GGA-PBEsol predicts that KNiRhCl6 [P-31c] (remark: another spin order may be lower) has a net moment of 2.00 μB/formula unit. HSE06 hybrid DFT predicts that SrSn4O9 [P321] has a net moment of 0.00 μB/formula unit. r2SCAN meta-GGA predicts that NbV2Ru [Fm-3m] has a net moment of 0.00 μB/formula unit. GGA-PBE predicts that BaIr3B2 [P6/mmm] has a net moment of 0.00 μB/formula unit.